Simulation summary

C3Er2Mo2 (C2/m) was studied in r2SCAN, where its average net Bader charge per Er atom equals 1.65 e, its average net Bader charge per Mo atom equals 0.90 e and its average net Bader charge per C atom equals -1.71 e. Within r2SCAN+rVV10, AgCdScBr6 (P-31c) is found to have an occupied Br 4p band center relative to the valence band maximum of -2.07 eV. Ag4Ge2MnS7 (Cc) (at T = 300 K) was studied in r2SCAN, where its third-order anharmonic force in classically sampled thermal configurations as a percent of the harmonic force equals 23, its four-phonon share of heat-carrying phonon scattering in per cent equals 31 and its percentage contribution of tunneling to thermal conductivity equals 50. AsBaSe2 (C2) was studied in r2SCAN, where its Kurtz–Perry effective second-harmonic generation coefficient dKP equals 32.1 pm/V, its maximum SHG coefficient d for parallel pump and harmonic polarizations equals 57.4 pm/V and its Miller coefficient equals 0.146 pm/V. N4Ti2Zr (Cmcm) was studied in HSE06 with spin–orbit coupling, where its S_undoped(300 K) with DOS scattering equals -32 μV/K, its S_undoped(600 K) with DOS scattering equals -49 μV/K and its S_undoped(900 K) with DOS scattering equals -54 μV/K. ScRu on AlN(0001) was studied in r2SCAN with HSE06 band edges (remark: this method failed its lab check), where its electron barrier height equals 2.42 eV and its hole barrier height equals 3.19 eV. Within r2SCAN, HfInIrRh (F-43m) is found to have a Hf–Ir nearest-neighbor distance of 2.80 Å, a Hf–Rh nearest-neighbor distance of 2.80 Å and a Rh–In nearest-neighbor distance of 2.80 Å. Within r2SCAN with spin–orbit coupling, Au2BaS4Sn (C2221) (remark: The undoped crystal's own electrons and holes change the coefficient by 10 μV/K or more up to 10¹⁸ per cm³ at 900 K, and the second set's often at heavier doping and lower temperature too. Those values hang on the gap, and on giving electrons and holes the same relaxation time. r2SCAN usually makes a gap too narrow. HSE06 gives these bands a gap of 1.40 eV) is found to have a S_undoped(600 K) with DOS scattering of -299 μV/K and a S_undoped(900 K) with DOS scattering of -169 μV/K. Within HSE06, a Si antisite on the O site in amorphous La2Si2O7 (remark: this method missed its lab check; a learned potential made the glass; often inside a band) is found to have a 1σ site-to-site variation in the vertical trap level above EV, charge state change 0 to -1 of 0.16 eV. MgMnNi2 (P4/mmm) was studied in r2SCAN with spin–orbit coupling, where its Ni orbital moment for magnetization along the c axis equals 0.041 μB and its orbital moment per Ni atom (M ∥ a) equals 0.039 μB. Within r2SCAN, BaMgO8Se2 (R-3) (remark: without LO-TO splitting) is found to have a maximum zone-center phonon frequency (no LO-TO splitting) of 897 cm^-1. Within r2SCAN, Ru3Sn7 (Im-3m) (at T = 300 K) is found to have a median mean free path of heat-carrying phonons of 41 nm, a median phonon group velocity (heat-carrying modes) of 2.5 km/s and a median phonon lifetime (heat-carrying modes) of 12 ps. Within r2SCAN, Mg5Rh3 (Cmmm) is found to have a rhodium 4d occupation number per atom of 9.0 and a mean energy of the filled rhodium 4d states measured from the Fermi level of -2.12 eV. Br7Ce2Rb (Cmmm) was studied in r2SCAN+U, where its Ce–Br nearest-neighbor distance equals 2.91 Å and its Rb–Br nearest-neighbor distance equals 3.94 Å. Within GW (G0W0@HSE06), MgNi2O4 (I41/a) is found to have an energy separation between the spin-up and spin-down valence band maxima of 0.94 eV and a spectral weight of the quasiparticle peak at the VBM of 0.73. Within HSE06 with spin–orbit coupling, In0.9375Ga0.0625As/InP on In0.75Al0.25As(001) is found to have a ΔEc (InP relative to In0.9375Ga0.0625As) of 0.467 eV, a ΔEv (In0.9375Ga0.0625As relative to InP) of 0.409 eV, a theoretical band gap Eg of In0.9375Ga0.0625As of 0.333 eV and a theoretical band gap Eg of InP of 1.21 eV.